Simulation summary

1. CaNpZr<sub>2</sub>O<sub>8</sub> (space group Cmmm): r2SCAN shifted to the HSE06 gap zero-frequency electronic refractive index 2.09, ε<sub>inf</sub> 4.36, n(589 nm) 2.15, Δn(λ → ∞) 0.097, optical anisotropy Δn (589 nm) 0.090, Abbe number V<sub>d</sub> 25
2. GdLu<sub>7</sub>O<sub>12</sub> (space group I2<sub>1</sub>2<sub>1</sub>2<sub>1</sub>): r2SCAN shifted to the HSE06 gap zero-frequency electronic refractive index 1.94, ε<sub>inf</sub> 3.75, n(589 nm) 1.96, Δn(λ → ∞) 0.002, optical anisotropy Δn (589 nm) 0.002, Abbe number V<sub>d</sub> 47
3. SrPu<sub>2</sub>S<sub>4</sub> (space group Cmcm): r2SCAN+rVV10 shifted to the HSE06 gap zero-frequency electronic refractive index 2.54, ε<sub>inf</sub> 6.47, n(589 nm) 2.34, Δn(λ → ∞) 0.352, optical anisotropy Δn (589 nm) 0.620, photon energy at which the direct absorption coefficient reaches 1 μm⁻¹ 1.75 eV
4. CsMn<sub>2</sub>PuBr<sub>8</sub> (space group R-3): r2SCAN+U+rVV10 shifted to the HSE06 gap zero-frequency electronic refractive index 1.78, ε<sub>inf</sub> 3.15, n(589 nm) 1.81, Δn(λ → ∞) 0.018, optical anisotropy Δn (589 nm) 0.021, Abbe number V<sub>d</sub> 36
5. K2GaSbBr6 (space group R3): r2SCAN+rVV10 shifted to the HSE06 gap zero-frequency electronic refractive index 2.35, ε<sub>inf</sub> 5.55, n(589 nm) 2.74, Δn(λ → ∞) 0.027, optical anisotropy Δn (589 nm) 0.019, photon energy at which the direct absorption coefficient reaches 1 μm⁻¹ 1.40 eV
6. BaWN<sub>3</sub> (space group P1): r2SCAN shifted to the HSE06 gap zero-frequency electronic refractive index 2.67, ε<sub>inf</sub> 7.15, n(589 nm) 3.07, Δn(λ → ∞) 0.250, optical anisotropy Δn (589 nm) 0.677, photon energy at which the direct absorption coefficient reaches 1 μm⁻¹ 2.18 eV
7. Tl<sub>6</sub>TeS<sub>2</sub> (space group P31m): r2SCAN+rVV10 shifted to the HSE06 gap zero-frequency electronic refractive index 3.58, ε<sub>inf</sub> 12.8, n(589 nm) 4.84, Δn(λ → ∞) 0.135, optical anisotropy Δn (589 nm) 0.298, photon energy at which the direct absorption coefficient reaches 1 μm⁻¹ 1.46 eV
8. LaNpF6 (space group Imm2): r2SCAN shifted to the HSE06 gap zero-frequency electronic refractive index 1.65, ε<sub>inf</sub> 2.72, n(589 nm) 1.66, Δn(λ → ∞) 0.010, optical anisotropy Δn (589 nm) 0.011, Abbe number V<sub>d</sub> 67